DFT results

| crystal | functional | remark | result |
|---|---|---|---|
| ReW deposited on amorphous Al₂O₃ | r²SCAN with HSE06 band edges | a learned potential made the glass; doubtful | φ_Bp 4.336 eV |
| amorphous Al₀.₈Dy₀.₂O₁.₅ on GaN | r²SCAN with hybrid band edges | a learned potential made the glass; 4f levels left out | valence band discontinuity (hole barrier) 1.338 eV |
| crystalline Mo3Pb on amorphous HfO2 with 4.5 O/nm² between them | r²SCAN with HSE06 band edges | a learned potential made the glass; doubtful | φ_Bp 3.606 eV |
| crystalline AuTc deposited on amorphous ZrO₂, with 7 interfacial O atoms per nm² | r²SCAN with HSE06 band edges | a learned potential made the glass; doubtful | φ_Bp 2.574 eV |
| ReTc deposited on amorphous HfO₂ | r²SCAN with HSE06 band edges | a learned potential made the glass; doubtful | φ_Bp 3.801 eV |
| largely disordered Zn₃Zr deposited on amorphous Al₂O₃, with 4.5 interfacial O atoms per nm² | r²SCAN with HSE06 band edges | a learned potential made the glass; doubtful | φ_Bp 4.464 eV |
| BeV deposited on amorphous SiO₂ | r²SCAN with HSE06 band edges | a learned potential made the glass; doubtful | φ_Bp 5.33 eV |
| amorphous Sr₀.₇Ta₀.₃O₁.₄₅ on 4H-SiC | r²SCAN with hybrid band edges | a learned potential made the glass | valence band discontinuity (hole barrier) 2.631 eV |
| crystalline Re₃Al deposited on amorphous ZrO₂, with 4.5 interfacial O atoms per nm² | r²SCAN with HSE06 band edges | a learned potential made the glass; doubtful | φ_Bp 3.673 eV |
| amorphous Si0.7Ga0.3O1.85 on GaN | r²SCAN with hybrid band edges | a learned potential made the glass | valence band discontinuity (hole barrier) 1.957 eV |
| largely disordered LaRu on amorphous HfO2 with 4.5 O/nm² between them | r²SCAN with HSE06 band edges | a learned potential made the glass; doubtful | φ_Bp 4.56 eV |
| Hf₃Ru deposited on amorphous ZrO₂ | r²SCAN with HSE06 band edges | a learned potential made the glass; doubtful | φ_Bp 4.232 eV |